Computed values

With HSE06+SOC, we obtain for electron carriers in Ba5Sn3 intermetallic (I4/mcm) a Seebeck coefficient at 600 K (doping 1e+18 per cm³) of 41 μV/K, a Seebeck coefficient at 600 K (doping 1e+19 per cm³) of 38 μV/K and a Seebeck coefficient at 600 K (doping 1e+21 per cm³) of -61 μV/K.